DFT results

Q: What does r²SCAN give for Zr2Mn4P3 (P-62m) (remark: metallic, and in good metals electrons carry most of the heat)?
A: The bulk over shear modulus is 1.54, the longitudinal sound speed is 6.54 km/s, the transverse sound speed is 3.86 km/s, the mean sound speed is 4.28 km/s, the Debye temperature is 530 K and the minimum lattice thermal conductivity is 1.4 W/(m K).

Task: estimate the r²SCAN+U result for Mg2 Mn1 O4 (Cmmm).
Answer: mean on site force constant (Mg) 179 N/m, mean on site force constant (Mn) 507 N/m and mean on site force constant (O) 232 N/m

Task: estimate the r²SCAN result for Fe1 Ge4 Ni3 Y2 (P4̄m2).
Answer: plasma frequency 1.93 eV, rms Fermi velocity 2.44 ×10⁵ m/s, resistivity times mean free path 36.6 ×10⁻¹⁶ Ω m², lowest plasma frequency 1.40 eV, highest plasma frequency 2.15 eV and resistivity times mean free path along best axis 30.6 ×10⁻¹⁶ Ω m²

Q: What does r²SCAN give for PdSe2S2 (P-1)?
A: The mean Bader basin volume (Pd) is 16.2 Å³, the mean Bader basin volume (Se) is 23.6 Å³ and the mean Bader basin volume (S) is 21.1 Å³.